Simulation summary

r2SCAN+rVV10 predicts that hexagonal BaCdPb (space group P6_3/mmc) has a total magnetic moment per formula unit of 0.00 μB.
r2SCAN gives tetragonal K4PdSn4 (space group I-4) a magnetic moment of 0.00 μB/formula unit.